First-principles data

Q: What does r²SCAN give for PtAg [P-6m2]?
A: The lowest ω_opt(Γ) (< 0 if imaginary) is 60.10 cm-1, the α_V/3 (300 K) is 12.10 ppm/°C, the linear thermal expansion coefficient perpendicular to the c axis at 300 K is 10.20 ppm/°C, the c-axis coefficient of thermal expansion (CTE) at 300 K is 15.88 ppm/°C, the mode-averaged Grüneisen parameter at T = 300 K is 2.581 and the C_p(300 K) is 50.36 J/(mol K).

Task: estimate the PET-OMAD-S (machine-learned potential) result for B3BiP2 [P3m1, trigonal].
Answer: lowest ω_opt(Γ) (< 0 if imaginary) 52.25 cm-1, α_V/3 (300 K) 3.454 ppm/°C, mode-averaged Grüneisen parameter at T = 300 K 0.673, C_p(300 K) 102.06 J/(mol K) and absolute entropy at 298.15 K 103.08 J/(mol K)